Simulation summary

Compound & Space group & Theory & Result \\
\hline
K$_{3}$LiOs$_{2}$O$_{9}$ & P6$_{3}$/mmc & r2SCAN & avg. spin mag. moment per Os (own + induced) 0.99 Bohr magnetons \\
K$_{2}$EuCuCl$_{6}$ & I4/mmm & r2SCAN+U & avg. spin mag. moment per Eu (own + induced) 5.98 Bohr magnetons \\
C10H8MnN14 & P-1 & r2SCAN & avg. spin mag. moment per Mn (own + induced) 4.95 Bohr magnetons \\
CaY$_{2}$Sc & P4/mmm & r2SCAN & avg. spin mag. moment per Y (own + induced) 1 Bohr magnetons \\
CoMnCr$_{2}$O$_{6}$ & R3 & r2SCAN & avg. spin mag. moment per Co (own + induced) 2.88 Bohr magnetons; avg. spin mag. moment per Mn (own + induced) 3.07 Bohr magnetons \\
Li4RhZrO6 & C2 & r2SCAN & avg. spin mag. moment per Rh (own + induced) 1 Bohr magnetons \\
CuMnGaSe$_{3}$ & Cm & r2SCAN & avg. spin mag. moment per Mn (own + induced) 4.93 Bohr magnetons \\
AuRhF5 & C2/c & r2SCAN & avg. spin mag. moment per Au (own + induced) 1 Bohr magnetons \\
Bi$_{2}$NiZrO$_{6}$ & P2$_{1}$/c & r2SCAN+U & avg. spin mag. moment per Ni (own + induced) 2 Bohr magnetons \\
Na$_{2}$Fe(CO$_{3}$)(SO$_{4}$) & P2$_{1}$/m & r2SCAN+U & avg. spin mag. moment per Fe (own + induced) 4 Bohr magnetons \\
CuTcCl6 & C2/m & r2SCAN+U+rVV10 & avg. spin mag. moment per Cu (own + induced) 1 Bohr magnetons; avg. spin mag. moment per Tc (own + induced) 3 Bohr magnetons \\
AgPdIrF$_{6}$ & P4$_{2}$nm & r2SCAN & avg. spin mag. moment per Pd (own + induced) 2 Bohr magnetons \\
SrMn(PO4)2 & P-1 & r2SCAN+U & avg. spin mag. moment per Mn (own + induced) 3 Bohr magnetons \\
NaCa$_{3}$RuO$_{6}$ & R-3c & r2SCAN & avg. spin mag. moment per Ru (own + induced) 2.93 Bohr magnetons \\
monoclinic Ba2LaRuO6 & C2/m & r2SCAN & avg. spin mag. moment per Ru (own + induced) 2.92 Bohr magnetons \\
NaCrCl4 & C2/c & r2SCAN+U+rVV10 & avg. spin mag. moment per Cr (own + induced) 3 Bohr magnetons \\
Ti$_{2}$MnNiIr$_{2}$Ga$_{2}$ & P-4m2 & r2SCAN & avg. spin mag. moment per Mn (own + induced) 2.55 Bohr magnetons \\
Sr$_{4}$ZnFe$_{3}$O$_{12}$ & Im-3m & r2SCAN & avg. spin mag. moment per Fe (own + induced) 3.45 Bohr magnetons \\
ZrMoMn$_{4}$ & F-43m & r2SCAN & avg. spin mag. moment per Mn (own + induced) 2.72 Bohr magnetons \\
NbMn$_{2}$P$_{12}$ & C2/c & r2SCAN & avg. spin mag. moment per Nb (own + induced) 0.75 Bohr magnetons \\
Hg$_{2}$Co$_{2}$O$_{2}$(SO$_{4}$)$_{2}$·H$_{2}$O & Pbcm & r2SCAN+U & avg. spin mag. moment per Co (own + induced) 3 Bohr magnetons \\
LiIrCl6 & C2 & r2SCAN & avg. spin mag. moment per Ir (own + induced) 1.83 Bohr magnetons \\
LiVMoO$_{4}$Cl & P2$_{1}$/m & r2SCAN+U & avg. spin mag. moment per V (own + induced) 3 Bohr magnetons \\
NH4WCl6 & C2/c & r2SCAN+U+rVV10 & avg. spin mag. moment per W (own + induced) 1 Bohr magnetons \\